Calculated properties

Calculations on the copper indium telluride CuInTe2 (I-42d) with DFT (r2SCAN) yield a volume of the conventional unit cell (16 atoms) of 485.0 Å³.
Calculations on Rh4NiIn5 intermetallic (P4/mmm) with r2SCAN+rVV10 yield a volume of the conventional unit cell (Z = 1) of 160.0 Å³.
With DFT (PBEsol), we obtain for the molybdenum gallium lead carbide Mo4GaPbC2 (P-6m2) a volume of the conventional unit cell (8 atoms) of 112.6 Å³.
Calculations on the palladium tungsten phosphide PdWP2 (P63/mmc) with DFT (r2SCAN) yield a volume of the conventional unit cell of 120.9 Å³ and a number of atoms in the cell of 8.
Calculations on the scandium rhodium oxide Sc3RhO6 (R-3) with DFT (r2SCAN) yield a volume of the conventional unit cell (hexagonal axes) of 697.2 Å³ and a number of formula units Z of 6.
With SG4, we obtain for V2Ni4Al3Ga3 intermetallic (I4/mmm) a volume of the conventional unit cell (24 atoms) of 298.9 Å³.
Calculations on ZrSiC2 (R3m) with DFT (PBEsol) yield a volume of the conventional unit cell (hexagonal axes, Z = 3) of 157.8 Å³.
With DFT (r2SCAN), we obtain for the zirconium niobium carbide ZrNb2C2 (C2/m) a volume of the conventional unit cell of 278.8 Å³ and a number of formula units Z of 4.
Calculations on Cu1 S7 Se2 (C2) with DFT (PBE) yield a volume of the conventional unit cell (40 atoms) of 1500 Å³.
With hybrid DFT (HSE06), we obtain for delafossite CoPdO2 a volume of the conventional unit cell (hexagonal axes) of 121.8 Å³ and a number of formula units Z of 3.
Calculations on the yttrium zinc selenide Y2Zn2Se5 (Pmn21) with r2SCAN+rVV10 yield a volume of the conventional unit cell of 1861 Å³ and a number of atoms in the cell of 72.
Calculations on Ni2VGa (Fm-3m) with RPBE yield a volume of the conventional unit cell (16 atoms) of 200.5 Å³ and a volume per atom of 12.53 Å³.